DFT results

Q: What does r²SCAN with HSE06 band edges give for Eu on Ag's site in AgAlO2 (P63/mmc) (remark: further charges may be stable)?
A: The luminescence band width at 300 K for capture of an electron by the defect with charge +2 is 0.38 eV.

Q: What does r²SCAN with HSE06 band edges give for a Sn substitutional on Sb (Sn_{Sb}) in Na2Sb4O7 (C2/c, #15) (frac. coords [0.14, 0.25, 0.68], Wyckoff symbol 8f)?
A: The luminescence band width at 300 K for capture of an electron by the defect with charge 0 is 0.65 eV.

Task: estimate the r²SCAN+rVV10 with HSE06 band edges result for a Zr substitutional on Y (Zr_{Y}) in Y2MgSe4 spinel (remark: further charges may be stable).
Answer: spectral width of the emission at T = 300 K (h⁺ capture, initial q = 0) 0.31 eV

Q: What does r²SCAN with HSE06 band edges give for an Er substitutional on La (Er_{La}) in double perovskite La2MgGeO6?
A: The luminescence band width at 300 K for capture of an electron by the defect with charge +1 is 0.73 eV.

Q: What does r²SCAN+rVV10 with HSE06 band edges give for N on S's site in bismuthinite (Bi2S3) (Pnma) (site 4c at 0.21 0.25 0.31)?
A: The luminescence band width at 300 K for capture of an electron by the defect with charge 0 is 0.42 eV.

Task: estimate the r²SCAN with HSE06 band edges result for a Li substitutional on Zn (Li_{Zn}) in spinel ZnSc2O4.
Answer: luminescence band width at 300 K for capture of an electron by the defect with charge 0 0.64 eV

Task: estimate the r²SCAN+rVV10 with HSE06 band edges result for a Sn substitutional on In (Sn_{In}) in InAsSe3 (Cmc2_1, #36) (remark: further charges may be stable).
Answer: spectral width of the emission at T = 300 K (h⁺ capture, initial q = -1) 0.28 eV

Task: estimate the r²SCAN with HSE06 band edges result for a Si substitutional on vanadium (Si_{V}) in brannerite-type magnesium metavanadate.
Answer: luminescence band width at 300 K for capture of an electron by the defect with charge 0 0.69 eV

Task: estimate the r²SCAN with HSE06 band edges result for Li on Mg's site in Mg3MoN4 (Pmn21) (site 2a at 0 0.16 0) (remark: further charges may be stable).
Answer: luminescence band width at 300 K for capture of an electron by the defect with charge 0 0.48 eV

Q: What does r²SCAN with HSE06 band edges give for a F substitutional on O (F_{O}) in Tb3WO6(BO3) (P6_3, #173) (crystallographic site 6c, frac. coords. [0.2, 0.73, 0.67]) (remark: further charges may be stable)?
A: The spectral width of the emission at T = 300 K (h⁺ capture, initial q = 0) is 0.67 eV.

Task: estimate the HSE06 hybrid DFT result for a Mo substitutional on Ga (Mo_{Ga}) in wurtzite gallium mononitride (remark: further charges may be stable).
Answer: luminescence band width at 300 K for capture of an electron by the defect with charge +2 0.57 eV

Q: What does r²SCAN with HSE06 band edges give for a Nb substitutional on Mo (Nb_{Mo}) in tetragonal strontium molybdate(VI) (remark: further charges may be stable)?
A: The luminescence band width at 300 K for capture of an electron by the defect with charge 0 is 0.65 eV.

Q: What does r²SCAN with HSE06 band edges give for C on O's site in wolframite-type MgWO4 (P2/c) (site 4g at 0.28 0.39 0.06) (remark: further charges may be stable)?
A: The spectral width of the emission at T = 300 K (h⁺ capture, initial q = +3) is 0.70 eV.

Task: estimate the r²SCAN with HSE06 band edges result for S on F's site in Na5Nd4Si4O16F (I-4) (remark: further charges may be stable).
Answer: luminescence band width at 300 K for capture of an electron by the defect with charge 0 0.74 eV

Q: What does r²SCAN with HSE06 band edges give for interstitial Sn (Sn_{i}) in tetragonal perovskite strontium tin oxide (remark: further charges may be stable)?
A: The spectral width of the emission at T = 300 K (h⁺ capture, initial q = +2) is 0.61 eV.

Task: estimate the r²SCAN+rVV10 with HSE06 band edges result for a Ga substitutional on Be (Ga_{Be}) in SiS2-type beryllium dichloride.
Answer: luminescence band width at 300 K for capture of an electron by the defect with charge +1 0.74 eV

Q: What does r²SCAN with HSE06 band edges give for Al vacancy in Ca3Al2O6 (I4/mmm)?
A: The luminescence band width at 300 K for capture of an electron by the defect with charge -2 is 0.76 eV.

Q: What does r²SCAN+rVV10 with HSE06 band edges give for a Zr substitutional on Ac (Zr_{Ac}) in Ac3Si2S8I (C2/c, #15) (frac. coords [0.2, 0.38, 0.68], Wyckoff symbol 8f)?
A: The spectral width of the emission at T = 300 K (h⁺ capture, initial q = 0) is 0.36 eV.

Task: estimate the DD-RSH-CAM result for N on Ga's site in GaAl7N8 (Cm).
Answer: luminescence band width at 300 K for capture of an electron by the defect with charge +1 0.62 eV

Q: What does r²SCAN with HSE06 band edges give for a F substitutional on S (F_{S}) in magnesium monosulfide (F-43m, #216)?
A: The spectral width of the emission at T = 300 K (h⁺ capture, initial q = 0) is 0.54 eV.

Task: estimate the r²SCAN with HSE06 band edges result for Mo on V's site in Ca2V2O7 (C2/m).
Answer: spectral width of the emission at T = 300 K (h⁺ capture, initial q = 0) 0.56 eV

Task: estimate the r²SCAN with HSE06 band edges result for an O substitutional on N (O_{N}) in ScWN3 (P2_1/m, #11) (reduced coordinates (0.21, 0.25, 0.61), position 2e).
Answer: spectral width of the emission at T = 300 K (h⁺ capture, initial q = 0) 0.42 eV

Q: What does r²SCAN with HSE06 band edges give for a Mg substitutional on In (Mg_{In}) in Sc2In4O9 (P-3c1, #165) (Wyckoff 4d, x = 1/3, y = 2/3, z = 0.31)?
A: The luminescence band width at 300 K for capture of an electron by the defect with charge 0 is 0.65 eV.

Task: estimate the r²SCAN with HSE06 band edges result for a vacancy on the Be sublattice (V_{Be}) in ordered BeSn0.5Ge0.5P2 (I-4, #82) (crystallographic site 2c, frac. coords. [0, 0.5, 0.25]) (remark: further charges may be stable).
Answer: luminescence band width at 300 K for capture of an electron by the defect with charge -1 0.25 eV

Task: estimate the r²SCAN with HSE06 band edges result for a Li substitutional on Mg (Li_{Mg}) in magnesium carbodiimide (P6_3/mmc, #194) (remark: further charges may be stable).
Answer: luminescence band width at 300 K for capture of an electron by the defect with charge 0 0.56 eV

Q: What does r²SCAN with HSE06 band edges give for interstitial H (H_{i}) in Mg6GeO8 (Fm-3m, #225) (remark: further charges may be stable)?
A: The spectral width of the emission at T = 300 K (h⁺ capture, initial q = -1) is 0.81 eV.

Q: What does r²SCAN+rVV10 with HSE06 band edges give for a Li substitutional on Sr (Li_{Sr}) in rock-salt strontium monosulfide?
A: The luminescence band width at 300 K for capture of an electron by the defect with charge 0 is 0.41 eV.

Task: estimate the r²SCAN with HSE06 band edges result for a vacancy on the P sublattice (V_{P}) in ordered Ga0.5Al0.5P (P-4m2, #115) (remark: further charges may be stable).
Answer: spectral width of the emission at T = 300 K (h⁺ capture, initial q = 0) 0.36 eV

Q: What does HSE06 hybrid DFT give for Co on C's site in 3C-SiC (F-43m) (remark: further charges may be stable)?
A: The luminescence band width at 300 K for capture of an electron by the defect with charge +2 is 0.42 eV.

Q: What does r²SCAN with HSE06 band edges give for a La substitutional on Ca (La_{Ca}) in Ca2BiVO6 (Cmc2_1, #36)?
A: The spectral width of the emission at T = 300 K (h⁺ capture, initial q = 0) is 0.71 eV.

Task: estimate the r²SCAN with HSE06 band edges result for a N substitutional on O (N_{O}) in Ruddlesden–Popper Sr3Ti2O7 (Wyckoff site 8g, x = 0, y = 0.5, z = 0.1).
Answer: luminescence band width at 300 K for capture of an electron by the defect with charge 0 0.68 eV

Q: What does HSE06 hybrid DFT give for a vacancy on the Al sublattice (V_{Al}) in alpha-aluminum trifluoride (R-3c, #167) (remark: further charges may be stable)?
A: The luminescence band width at 300 K for capture of an electron by the defect with charge -2 is 1.07 eV.